{"compound": "Ga2MnBr2Cl6", "space_group": "C2/m, #12", "method": "r2SCAN+U+rVV10", "effective hole mass along a direction tilted 17° from the c axis [m_0]": 5.2, "hole mass 17° off the bc-plane normal [m_0]": 6.0, "effective mass of holes in the b direction [m_0]": 16}
{"compound": "C14H14Cl2N2O4", "space_group": "P2_1, #4", "method": "r2SCAN+rVV10", "mean Bader atomic volume of carbon [Å3]": 8.6, "mean Bader atomic volume of hydrogen [Å3]": 5.8, "mean Bader atomic volume of oxygen [Å3]": 16.5, "mean Bader atomic volume of nitrogen [Å3]": 13.0, "mean Bader atomic volume of chlorine [Å3]": 30.2}